First-principles data

crystal  space group  case  functional  remark  result
BaHgSe2  Pmc21  Va_Se, at (0, 0.23, 0.62), Wyckoff 2a  r2SCAN+rVV10 with HSE06 band edges  further charges may be stable  ZPL position for electron capture by a center of charge +1 0.81 eV; structural relaxation energy after a defect of charge +1 captures an electron 0.52 eV
ZnGa2Se4  P-42m  Se_Ga  r2SCAN with HSE06 band edges  -  zero-phonon line energy E_ZPL for capture of a hole by the defect with charge -1 1.27 eV; relaxation energy for hole capture in charge state -1 0.33 eV; ⟨ħω⟩ (h⁺ capture, initial q = -1) 18 meV; classical activation energy for non-radiative capture of a hole by the defect with charge -1 0.66 eV; PL band maximum ħω_max for radiative capture of a VBM hole in charge state -1 0.94 eV; emission linewidth at 300 K for hole capture by the -1 charge state 0.31 eV
HfO2  Pca21  Hf_i  hybrid DFT (HSE06)  -  zero-phonon line energy E_ZPL for capture of a hole by the defect with charge +3 3.63 eV; ⟨ħω⟩ (h⁺ capture, initial q = +3) 66 meV
M'-YTaO4  P2/c  Ta on Y's site  r2SCAN with HSE06 band edges  -  zero-phonon line energy E_ZPL for capture of a hole by the defect with charge +1 4.01 eV; relaxation energy for hole capture in charge state +1 0.81 eV; ⟨ħω⟩ (h⁺ capture, initial q = +1) 77 meV; HR factor S, lower limit (h⁺ capture, charge state +1) 10.5; classical activation energy for non-radiative capture of a hole by the defect with charge +1 3.15 eV; PL band maximum ħω_max for radiative capture of a VBM hole in charge state +1 3.20 eV
ZnAlON  Pmc21  Mg_Al  r2SCAN with HSE06 band edges  further charges may be stable  ZPL position for electron capture by a center of charge 0 2.45 eV; structural relaxation energy after a defect of charge 0 captures an electron 0.59 eV; mean phonon energy ħω for electron capture at q = 0 67 meV; lower bound to the Huang-Rhys S factor for electron capture at a centre in charge state 0 8.7; classical energy barrier to non-radiative electron capture by the defect in charge state 0 1.46 eV; peak photon energy emitted if electron capture by the 0 charge state is radiative 1.86 eV
C-type Sc2O3  -  C_i  r2SCAN with HSE06 band edges  further charges may be stable  ZPL position for electron capture by a center of charge +4 2.92 eV; structural relaxation energy after a defect of charge +4 captures an electron 1.65 eV; mean phonon energy ħω for electron capture at q = +4 55 meV; lower bound to the Huang-Rhys S factor for electron capture at a centre in charge state +4 30.0; classical energy barrier to non-radiative electron capture by the defect in charge state +4 0.25 eV; peak photon energy emitted if electron capture by the +4 charge state is radiative 1.28 eV
wurtzite ZnS  P63mc  Cu_Zn  hybrid DFT (HSE06)  further charges may be stable  ZPL position for electron capture by a center of charge 0 2.37 eV; structural relaxation energy after a defect of charge 0 captures an electron 0.23 eV; mean phonon energy ħω for electron capture at q = 0 34 meV; lower bound to the Huang-Rhys S factor for electron capture at a centre in charge state 0 6.9; classical energy barrier to non-radiative electron capture by the defect in charge state 0 4.89 eV; peak photon energy emitted if electron capture by the 0 charge state is radiative 2.14 eV
MgCrO4  Cmcm  P_Cr  r2SCAN with HSE06 band edges  further charges may be stable  ZPL position for electron capture by a center of charge 0 1.80 eV; structural relaxation energy after a defect of charge 0 captures an electron 0.76 eV; mean phonon energy ħω for electron capture at q = 0 80 meV; lower bound to the Huang-Rhys S factor for electron capture at a centre in charge state 0 9.5; classical energy barrier to non-radiative electron capture by the defect in charge state 0 0.35 eV; peak photon energy emitted if electron capture by the 0 charge state is radiative 1.03 eV
InAlN2  Pmc21  N_Al  r2SCAN with HSE06 band edges  -  zero-phonon line energy E_ZPL for capture of a hole by the defect with charge 0 1.48 eV; relaxation energy for hole capture in charge state 0 0.39 eV; ⟨ħω⟩ (h⁺ capture, initial q = 0) 81 meV; HR factor S, lower limit (h⁺ capture, charge state 0) 4.8; classical activation energy for non-radiative capture of a hole by the defect with charge 0 0.77 eV; PL band maximum ħω_max for radiative capture of a VBM hole in charge state 0 1.09 eV
Ba2PtZrO6  Fm-3m  Nb_Zr  r2SCAN with HSE06 band edges  further charges may be stable  zero-phonon line energy E_ZPL for capture of a hole by the defect with charge 0 2.40 eV; relaxation energy for hole capture in charge state 0 0.96 eV; ⟨ħω⟩ (h⁺ capture, initial q = 0) 80 meV; HR factor S, lower limit (h⁺ capture, charge state 0) 12.1; classical activation energy for non-radiative capture of a hole by the defect with charge 0 0.54 eV; PL band maximum ħω_max for radiative capture of a VBM hole in charge state 0 1.44 eV
Hf3ZrO8  P1  Al on Zr's site  r2SCAN with HSE06 band edges  further charges may be stable  ZPL position for electron capture by a center of charge 0 4.72 eV; structural relaxation energy after a defect of charge 0 captures an electron 1.34 eV; mean phonon energy ħω for electron capture at q = 0 53 meV; lower bound to the Huang-Rhys S factor for electron capture at a centre in charge state 0 25.2; classical energy barrier to non-radiative electron capture by the defect in charge state 0 2.13 eV; peak photon energy emitted if electron capture by the 0 charge state is radiative 3.38 eV
Bi6MgO8(SO4)2  C2  O vacancy, site 2b at 0 0.28 0.5  r2SCAN with HSE06 band edges  further charges may be stable  zero-phonon line energy E_ZPL for capture of a hole by the defect with charge 0 2.38 eV; relaxation energy for hole capture in charge state 0 0.98 eV; ⟨ħω⟩ (h⁺ capture, initial q = 0) 39 meV; HR factor S, lower limit (h⁺ capture, charge state 0) 25.2; classical activation energy for non-radiative capture of a hole by the defect with charge 0 0.49 eV; PL band maximum ħω_max for radiative capture of a VBM hole in charge state 0 1.39 eV
AuAsO4  #15  Ce on the Au site  r2SCAN with HSE06 band edges  further charges may be stable  zero-phonon line energy E_ZPL for capture of a hole by the defect with charge 0 2.27 eV; relaxation energy for hole capture in charge state 0 0.40 eV; ⟨ħω⟩ (h⁺ capture, initial q = 0) 78 meV; HR factor S, lower limit (h⁺ capture, charge state 0) 5.1; classical activation energy for non-radiative capture of a hole by the defect with charge 0 2.21 eV; PL band maximum ħω_max for radiative capture of a VBM hole in charge state 0 1.87 eV
La2ScAlO6  P21/c  Zr_La  r2SCAN with HSE06 band edges  -  zero-phonon line energy E_ZPL for capture of a hole by the defect with charge 0 4.98 eV; relaxation energy for hole capture in charge state 0 1.03 eV; ⟨ħω⟩ (h⁺ capture, initial q = 0) 59 meV; HR factor S, lower limit (h⁺ capture, charge state 0) 17.4; classical activation energy for non-radiative capture of a hole by the defect with charge 0 3.80 eV; PL band maximum ħω_max for radiative capture of a VBM hole in charge state 0 3.95 eV
Y3CuGeS7  P63  Va_S, Wyckoff 6c, x = 0.1, y = 0.58, z = 0.26  r2SCAN with HSE06 band edges  further charges may be stable  ZPL position for electron capture by a center of charge +2 1.77 eV; classical energy barrier to non-radiative electron capture by the defect in charge state +2 0.07 eV
2H-WS2  P63/mmc  Sn_S  hybrid DFT (HSE06)  -  ZPL position for electron capture by a center of charge 0 0.92 eV; structural relaxation energy after a defect of charge 0 captures an electron 0.15 eV; mean phonon energy ħω for electron capture at q = 0 20 meV; lower bound to the Huang-Rhys S factor for electron capture at a centre in charge state 0 7.5; classical energy barrier to non-radiative electron capture by the defect in charge state 0 0.96 eV; peak photon energy emitted if electron capture by the 0 charge state is radiative 0.77 eV
w-AlN  -  Si_N  hybrid DFT (HSE06)  further charges may be stable  zero-phonon line energy E_ZPL for capture of a hole by the defect with charge -1 2.91 eV; relaxation energy for hole capture in charge state -1 0.66 eV; ⟨ħω⟩ (h⁺ capture, initial q = -1) 79 meV; HR factor S, lower limit (h⁺ capture, charge state -1) 8.4; classical activation energy for non-radiative capture of a hole by the defect with charge -1 1.89 eV; PL band maximum ħω_max for radiative capture of a VBM hole in charge state -1 2.24 eV
Ba2TmNbO6  Fm-3m  Eu on Tm's site  r2SCAN with HSE06 band edges  -  ZPL position for electron capture by a center of charge +1 3.33 eV; structural relaxation energy after a defect of charge +1 captures an electron 0.55 eV; mean phonon energy ħω for electron capture at q = +1 96 meV; classical energy barrier to non-radiative electron capture by the defect in charge state +1 3.53 eV; peak photon energy emitted if electron capture by the +1 charge state is radiative 2.78 eV; emission FWHM at 300 K for electron capture in charge state +1 0.55 eV
δ-WO3  -  O_i  r2SCAN with HSE06 band edges  -  zero-phonon line energy E_ZPL for capture of a hole by the defect with charge +1 1.56 eV; relaxation energy for hole capture in charge state +1 1.76 eV
RbSmMo2O8  Pbcn  Rb vacancy  r2SCAN with HSE06 band edges  further charges may be stable  ZPL position for electron capture by a center of charge 0 3.85 eV; structural relaxation energy after a defect of charge 0 captures an electron 1.39 eV; mean phonon energy ħω for electron capture at q = 0 56 meV; classical energy barrier to non-radiative electron capture by the defect in charge state 0 1.09 eV; peak photon energy emitted if electron capture by the 0 charge state is radiative 2.46 eV; emission FWHM at 300 K for electron capture in charge state 0 0.74 eV
α-AlPO4  -  Li_i  r2SCAN with HSE06 band edges  further charges may be stable  zero-phonon line energy E_ZPL for capture of a hole by the defect with charge 0 5.95 eV; relaxation energy for hole capture in charge state 0 3.56 eV; ⟨ħω⟩ (h⁺ capture, initial q = 0) 66 meV; HR factor S, lower limit (h⁺ capture, charge state 0) 53.8; classical activation energy for non-radiative capture of a hole by the defect with charge 0 0.40 eV; PL band maximum ħω_max for radiative capture of a VBM hole in charge state 0 2.39 eV
Sc3GaO6  R-3  Ni_Sc  r2SCAN with HSE06 band edges  -  ZPL position for electron capture by a center of charge 0 4.31 eV; structural relaxation energy after a defect of charge 0 captures an electron 1.10 eV; mean phonon energy ħω for electron capture at q = 0 67 meV; lower bound to the Huang-Rhys S factor for electron capture at a centre in charge state 0 16.5; classical energy barrier to non-radiative electron capture by the defect in charge state 0 2.35 eV; peak photon energy emitted if electron capture by the 0 charge state is radiative 3.21 eV
Mg2Zn3SeS4  I-4m2  N_Se  r2SCAN with HSE06 band edges  further charges may be stable  ZPL position for electron capture by a center of charge 0 2.48 eV; structural relaxation energy after a defect of charge 0 captures an electron 0.65 eV; mean phonon energy ħω for electron capture at q = 0 41 meV; lower bound to the Huang-Rhys S factor for electron capture at a centre in charge state 0 15.8; classical energy barrier to non-radiative electron capture by the defect in charge state 0 1.28 eV; peak photon energy emitted if electron capture by the 0 charge state is radiative 1.83 eV
ZnSeO3  Pnma  F on O's site, site 8d at 0.19 0.08 0.37  r2SCAN with HSE06 band edges  -  ZPL position for electron capture by a center of charge +1 2.64 eV; structural relaxation energy after a defect of charge +1 captures an electron 1.71 eV; mean phonon energy ħω for electron capture at q = +1 44 meV; lower bound to the Huang-Rhys S factor for electron capture at a centre in charge state +1 38.6; classical energy barrier to non-radiative electron capture by the defect in charge state +1 0.12 eV; peak photon energy emitted if electron capture by the +1 charge state is radiative 0.93 eV
wurtzite ZnO  P63mc  P_O  r2SCAN with HSE06 band edges  -  zero-phonon line energy E_ZPL for capture of a hole by the defect with charge -1 1.86 eV; ⟨ħω⟩ (h⁺ capture, initial q = -1) 47 meV
MgBeO2  Pna21  Tb on Mg's site  r2SCAN with HSE06 band edges  further charges may be stable  zero-phonon line energy E_ZPL for capture of a hole by the defect with charge 0 5.92 eV; relaxation energy for hole capture in charge state 0 1.44 eV; ⟨ħω⟩ (h⁺ capture, initial q = 0) 74 meV; HR factor S, lower limit (h⁺ capture, charge state 0) 19.6; classical activation energy for non-radiative capture of a hole by the defect with charge 0 3.48 eV; PL band maximum ħω_max for radiative capture of a VBM hole in charge state 0 4.48 eV
Cs3Tb2DyS6  C2/m  Zr_Tb  r2SCAN+rVV10 with HSE06 band edges  further charges may be stable  zero-phonon line energy E_ZPL for capture of a hole by the defect with charge 0 2.50 eV; relaxation energy for hole capture in charge state 0 0.37 eV; ⟨ħω⟩ (h⁺ capture, initial q = 0) 33 meV; HR factor S, lower limit (h⁺ capture, charge state 0) 11.3; classical activation energy for non-radiative capture of a hole by the defect with charge 0 3.04 eV; PL band maximum ħω_max for radiative capture of a VBM hole in charge state 0 2.13 eV
PtN2S2  C2/m  interstitial H  r2SCAN+rVV10 with HSE06 band edges  -  zero-phonon line energy E_ZPL for capture of a hole by the defect with charge 0 1.54 eV; relaxation energy for hole capture in charge state 0 0.73 eV; PL band maximum ħω_max for radiative capture of a VBM hole in charge state 0 0.81 eV; emission linewidth at 300 K for hole capture by the 0 charge state 0.47 eV
HfZrO4  P21  Y on Zr's site  r2SCAN with HSE06 band edges  -  ZPL position for electron capture by a center of charge 0 4.94 eV; structural relaxation energy after a defect of charge 0 captures an electron 1.04 eV; mean phonon energy ħω for electron capture at q = 0 51 meV; lower bound to the Huang-Rhys S factor for electron capture at a centre in charge state 0 20.5; classical energy barrier to non-radiative electron capture by the defect in charge state 0 3.66 eV; peak photon energy emitted if electron capture by the 0 charge state is radiative 3.90 eV
Li2CdSnS4  Pmn21  F on S's site, site 2a at 0 0.34 0.11  r2SCAN with HSE06 band edges  further charges may be stable  zero-phonon line energy E_ZPL for capture of a hole by the defect with charge -1 1.92 eV; relaxation energy for hole capture in charge state -1 0.89 eV; ⟨ħω⟩ (h⁺ capture, initial q = -1) 21 meV; HR factor S, lower limit (h⁺ capture, charge state -1) 43.1; classical activation energy for non-radiative capture of a hole by the defect with charge -1 0.29 eV; PL band maximum ħω_max for radiative capture of a VBM hole in charge state -1 1.02 eV
wurtzite InAs  -  Ni_In  r2SCAN+rVV10 with HSE06 band edges  -  zero-phonon line energy E_ZPL for capture of a hole by the defect with charge -1 0.26 eV; relaxation energy for hole capture in charge state -1 0.10 eV; ⟨ħω⟩ (h⁺ capture, initial q = -1) 16 meV; HR factor S, lower limit (h⁺ capture, charge state -1) 6.4; classical activation energy for non-radiative capture of a hole by the defect with charge -1 0.06 eV
GeAs2O4  P21/c  Va_Ge  r2SCAN with HSE06 band edges  further charges may be stable  ZPL position for electron capture by a center of charge -1 2.31 eV; structural relaxation energy after a defect of charge -1 captures an electron 1.15 eV; mean phonon energy ħω for electron capture at q = -1 63 meV; lower bound to the Huang-Rhys S factor for electron capture at a centre in charge state -1 18.3; classical energy barrier to non-radiative electron capture by the defect in charge state -1 0.29 eV; peak photon energy emitted if electron capture by the -1 charge state is radiative 1.16 eV